compound; symmetry; functional; result
Gd3CCl3; I4132; r2SCAN meta-GGA; "E_hull 0.0 meV/atom; atomization energy per atom 5.16 eV per atom; N(E_F) 0.24 per eV per atom; unrenormalized Sommerfeld coefficient γ_0 3.92 mJ/(mol K²); mass density 6.24 g/cm³"
SrAu10Bi; Pmmm; r2SCAN meta-GGA; "E_hull 30 meV/atom; atomization energy per atom 3.41 eV per atom; N(E_F) 0.32 per eV per atom; unrenormalized Sommerfeld coefficient γ_0 9.1 mJ/(mol K²); mass density 14.9 g/cm³; E_form (SOC) -0.219 eV per atom"
Mg4IrPdIn2; P-6m2; r2SCAN meta-GGA; "E_hull 3 meV/atom; atomization energy per atom 3.27 eV per atom; N(E_F) 0.48 per eV per atom; unrenormalized Sommerfeld coefficient γ_0 9.12 mJ/(mol K²); mass density 6.65 g/cm³; E_form (SOC) -0.412 eV per atom"
AuIn2S; R-3m; r2SCAN meta-GGA; "E_hull 63 meV/atom; atomization energy per atom 3.22 eV per atom; N(E_F) 0.28 per eV per atom; unrenormalized Sommerfeld coefficient γ_0 2.64 mJ/(mol K²); mass density 8.70 g/cm³; E_form (SOC) -0.427 eV per atom"
Ag5Au5In; P-1; r2SCAN meta-GGA; "E_hull 82 meV/atom; atomization energy per atom 3.11 eV per atom; N(E_F) 0.27 per eV per atom; unrenormalized Sommerfeld coefficient γ_0 6.9 mJ/(mol K²); mass density 13.43 g/cm³; E_form (SOC) -0.027 eV per atom"
Ta4Mn2N; Fd-3m; r2SCAN meta-GGA; "E_hull 15 meV/atom; atomization energy per atom 6.66 eV per atom; N(E_F) 0.57 per eV per atom; unrenormalized Sommerfeld coefficient γ_0 9.45 mJ/(mol K²); mass density 14.16 g/cm³; E_form (SOC) -0.511 eV per atom"
K5Sb2As2; C2/m; r2SCAN+rVV10; "E_hull 14 meV/atom; atomization energy per atom 2.38 eV per atom; N(E_F) 0.17 per eV per atom; unrenormalized Sommerfeld coefficient γ_0 3.69 mJ/(mol K²); mass density 3.11 g/cm³; E_form (SOC) -0.567 eV per atom"
La4Ag3Ga2; P-3m1; r2SCAN meta-GGA; "E_hull 112 meV/atom; atomization energy per atom 3.69 eV per atom; N(E_F) 1.00 per eV per atom; unrenormalized Sommerfeld coefficient γ_0 21.24 mJ/(mol K²); mass density 7.22 g/cm³"
RuRhAlSi; F-43m; r2SCAN meta-GGA; "E_hull 70 meV/atom; atomization energy per atom 5.84 eV per atom; N(E_F) 0.30 per eV per atom; unrenormalized Sommerfeld coefficient γ_0 2.80 mJ/(mol K²); mass density 8.46 g/cm³"
Zn7Ga; Fm-3m; r2SCAN meta-GGA; "E_hull 49 meV/atom; atomization energy per atom 1.59 eV per atom; N(E_F) 0.31 per eV per atom; unrenormalized Sommerfeld coefficient γ_0 5.84 mJ/(mol K²); mass density 7.44 g/cm³"
Ac2PtZn3; Pmm2; r2SCAN meta-GGA; "E_hull 8 meV/atom; atomization energy per atom 3.50 eV per atom; N(E_F) 0.66 per eV per atom; unrenormalized Sommerfeld coefficient γ_0 9.30 mJ/(mol K²); mass density 9.46 g/cm³; E_form (SOC) -0.639 eV per atom"
CuAuSbTe; R-3m; r2SCAN meta-GGA; "E_hull 105 meV/atom; atomization energy per atom 3.03 eV per atom; N(E_F) 0.47 per eV per atom; unrenormalized Sommerfeld coefficient γ_0 4.40 mJ/(mol K²); mass density 8.89 g/cm³; E_form (SOC) -0.001 eV per atom"